DFT results

Formula; Space group; Functional; E_f [eV atom⁻¹]
NaCN2H; Pbcm, orthorhombic; r2SCAN meta-GGA; -0.35